Computed values

formula	space group	functional	unit cell volume [Å³]	number of atoms in the cell
SrAu$_2$Ga$_2$Sn	P-3m1, #164	PET-OMat-S (machine-learned potential)	138.6	6